MgTa6O16 (Pmm2) was studied in r²SCAN, where its unit cell volume (23 atoms) equals 265.7 Å³ and its volume per atom equals 11.55 Å³.